DFT results

[r2SCAN] (113) Fe7Ni5 surface in P4/mmm, #123: work function = 4.93 eV
[PBEsol] KTi2F7 in Cmmm, #65: formation energy = -3.25 eV/atom
[vdW-DF-C09] Al2IBr in C2/m: hole mass (harmonic mean over directions) = 0.265 m_e
[r2SCAN] Ti4Co5In in P4/mmm: unscreened plasma energy of free electrons = 3.46 eV, least unscreened plasma energy over polarisations = 2.31 eV, lowest plasmon = 15.08 eV, sunlight absorbed by an opaque piece = 48 %, daylight through a 10 nm film = 19 %, width of hyperbolic range = 0.00 eV
[r2SCAN] InGaSn2 in P4/mmm, #123: volume = 25.1 Å³/atom
[r2SCAN] Cu2ZnO4 in I4_1/amd, #141: electron effective mass = 2.00 m_e
[r²SCAN shifted to the HSE06 gap] Bi2MgPdO6 in P2_1/c, #14: theoretical onset above band gap = 0.24 eV, onset of direct absorption at 10 per μm = 2.55 eV, direct absorption at 589 nm = 0.00 per μm, efficiency of an ideal solar cell 0.5 μm thick by direct absorption = 14.5 %
[PBEsol] Heusler MnIr2Ga: lowest optical phonon at the zone centre (negative if imaginary) = 143.4 cm⁻¹
[r2SCAN] YHf2Pd9 in P4/mmm, #123: shear modulus = 84.0 GPa, Young's modulus = 217 GPa, Poisson ratio = 0.29, density = 12 g/cm³, hydrostatic bulk modulus = 172 GPa, universal anisotropy index = 0.19
[r²SCAN+rVV10] C6H5IO in P2_12_12_1, #19: formation energy = -0.12 eV/atom
[r2SCAN] Zn2ZrTiN4 in P2/m (remark: doubtful): hole mass (harmonic mean over directions) = 0.587 m_e
[r2SCAN] La2O2(O2) in C2/m, (11-1) surface, ending in O over O and La: filled surface states above valence top = 0.34 eV, tensile surface stress averaged over directions = 1.6 N/m
[r2SCAN] Sr2RhAg2 in C2/m, #12: interband ε2 (0.5 eV) = 41, interband ε2 (0.75 eV) = 31, interband ε2 (1 eV) = 24, interband ε2 (1.25 eV) = 17, interband ε2 (1.5 eV) = 16, interband ε2 (2 eV) = 13
[r2SCAN] (010) Ga8GeO14 surface in Pmc2_1, #26: surface energy = 1.62 J/m2
[r²SCAN+U] (110) double perovskite Ba2NiWO6 surface, terminated by 2 O over Ba2NiWO2: surface energy = 1.09 J/m2
[r²SCAN + spin-orbit coupling] Ba4SnAs4 in P4_2/nmc, #137: r2SCAN gap with the coupling = 0.48 eV
[r2SCAN] GdBiF6 in Amm2, #38: Curie temperature = 0.47 K, mean field temperature = 1.0 K, Curie Weiss temperature = 1.0 K, magnon bandwidth = 0.11 meV
[r2SCAN] Ba6Ga2O in P2_1/c, #14: magnetisation = 0.037 T, spin polarisation at Fermi level = -2 %
[r²SCAN+rVV10] Be2Te7Cl6 in Pnnm, #58: electrons per atom (filled shells, Te 5s) = 1.9, band centre from the valence band top (filled shells, Te 5s) = -10.91 eV, electrons per atom (filled shells, Te 5p) = 3.8, band centre from the valence band top (filled shells, Te 5p) = -2.63 eV, electrons per atom (filled shells, Cl 3p) = 5.4, band centre from the valence band top (filled shells, Cl 3p) = -2.99 eV
[r²SCAN + spin-orbit coupling] Ca3UO6 in R-3, #148, n-type carriers (remark: The electrons are so heavy that they may hop rather than move in bands, which the calculation assumes): Seebeck coefficient at 600 K (doping 1e+18 per cm³) = -813 μV/K, Seebeck coefficient at 600 K (doping 1e+19 per cm³) = -614 μV/K, Seebeck coefficient at 600 K (doping 1e+20 per cm³) = -415 μV/K, Seebeck coefficient at 600 K (doping 1e+21 per cm³) = -211 μV/K
[HSE06 + spin-orbit coupling] InAs0.5625P0.4375/GaSb heterojunction, strained to InAs0.5625P0.4375 (110): electron barrier from the first layer into the second = 0.776 eV, hole barrier from the first layer into the second = -0.901 eV, theoretical first layer's gap = 0.742 eV, theoretical second layer's gap = 0.617 eV
[r2SCAN] Co2C in Pnnm, #58: absorption of a small sphere in water (400 to 700 nm) = 12 μm²/μm³, absorption of a small sphere in water (700 to 1350 nm) = 4.4 μm²/μm³
[r2SCAN] VCrIrAl in F-43m, #216: sizes of spin moments (with spin-orbit coupling, V) = 1.13 μB, sizes of spin moments (with spin-orbit coupling, Cr) = 2.01 μB, net spin moment (with spin-orbit coupling) = 1.00 μB per formula unit
[r2SCAN] GdFe4B in P6/mmm, #191: bulk modulus = 146 GPa
[PET-MAD-S 1.6+D3(BJ) (machine-learned potential)] AuBiW2O8 in P-1, #2: lowest optical phonon at the zone centre (negative if imaginary) = -29.54 cm⁻¹
[r²SCAN+rVV10] CsAuPuS3 in Cmcm, #63: nearest neighbours (Au–S) = 2.40 Å, nearest neighbours (Pu–S) = 2.71 Å, nearest neighbours (Cs–S) = 3.50 Å
[r²SCAN+rVV10 with HSE06 band edges] PtOF2 in Pca21, O on F's site, site 4a at 0.16 0.73 0.17 (remark: further charges may be stable): emission width at 300 K (hole capture at charge -1) = 0.25 eV
[r2SCAN] InSbO4 in P21/c: shear modulus = 77.7 GPa, Young's modulus = 203 GPa, Poisson ratio = 0.31, density = 6.94 g/cm³, hydrostatic bulk modulus = 177 GPa, universal anisotropy index = 0.37 [observed: InSbO4 (monoclinic): density 6.89 g/cm³]
[r2SCAN] MgIrZn4 in P6/mmm, #191: absorption of a small sphere in water (400 to 700 nm) = 18 μm²/μm³, absorption of a small sphere in water (700 to 1350 nm) = 4.6 μm²/μm³
[MS-B86bl] V2Pd3 in Cmcm, (001) surface, 6.5 Å film: magnetic moment = 0.89 μB/atom
[r²SCAN+rVV10 with HSE06 band edges] tetragonal CoGa3(100) contact to cubic CuI(110) (remark: this method failed a lab check: a barrier's change between two metals on one substrate): electron barrier = 1.52 eV, hole barrier = 1.03 eV
[r2SCAN] YP5 in P2_1/m, #11: volume = 20.5 Å³/atom